DFT results

At the r2SCAN level, SrMg9Zn2 (I41/amd) shows a formation energy of -0.1 eV per atom.

According to HSE06+SOC, PtGeSe4 (C2/m, #12) has a undoped Seebeck coefficient (600 K) of 231 μV/K and a undoped Seebeck coefficient (900 K) of 155 μV/K.

According to PBEsol, Ta2Zr2GeSi (P4mm, #99) (in the Ta2V2GeSi lattice) has a lowest optical phonon at the zone centre (negative if imaginary) of 94.38 cm⁻¹.

According to r2SCAN, Hf5Fe6Al (Immm) has a unscreened plasma energy of free electrons of 3.34 eV, a least unscreened plasma energy over polarisations of 3.06 eV, a lowest plasmon of 18.94 eV, a sunlight absorbed by an opaque piece of 49 %, a daylight through a 10 nm film of 19 % and a width of hyperbolic range of 0.00 eV.

According to HSE06, strontium lanthanum manganese oxide (SrLa3Mn4O12) (Im-3m, #229) has a sizes of the largest moments within atomic spheres (Mn) of 3.29 μB.

At the PET-OMat-S (machine-learned potential) level, the W-Pt compound WPt5 (Amm2, #38) shows a lowest optical phonon at the zone centre (negative if imaginary) of 51.64 cm⁻¹.

At the r2SCAN level, lutetium bismuth oxide (LuBiO3) (R3c, #161) shows a quadrupole coupling size (Bi) of 428 MHz, a highest NQR line (Bi) of 71.3 MHz, a field gradient Vzz (O) of 5.60 ×10²¹ V/m², a field gradient's asymmetry (O) of 0.20, a quadrupole coupling size (O) of 3.47 MHz and a highest NQR line (O) of 1.03 MHz.

According to r2SCAN, the La-Co-Zn compound LaCoZn (C2/m, #12) has an elastic constant (C46) of 12.3 GPa.

At the TPSSh level, C6H7FO3 (P1, #1) shows a calculated smallest direct gap of 6.448 eV.

According to r2SCAN, thallium zinc oxide (TlZn3O4) (I-42m, #121) has a volume of 13 Å³ per atom.

At the r2SCAN level, a (100)-oriented surface of tungsten oxide (W10O29) (P2/m, #10) (terminated by WO2 over O and WO and, on the other side, terminated by O over O and O) shows a mean surface energy of 1.28 J/m² and a mean tensile surface stress averaged over directions of 0.9 N/m.

According to r2SCAN+rVV10, copper tin antimonide (CuSn2Sb3) (P3m1, #156) has a volume of 28 Å³ per atom.